DFT results

Calculations on W2PdB2 (tungsten palladium boride) (Immm, No. 71) with DFT-PBEsol yield a lowest optical phonon frequency at Γ (imaginary shown as negative) of 123.5 cm-1, a dimensionless electron–phonon coupling λ_el-ph of 0.372 and a 300 K electron mean free path of 6.192 nm.
With DFT-r2SCAN, we obtain for AcThTaO6 (actinium thorium tantalum oxide) (Cmc21, No. 36) a mass density of 9.34 g/cm³, an energy relative to competing phases of 23 meV atom⁻¹ and an atomisation energy per atom of 7.56 eV/atom.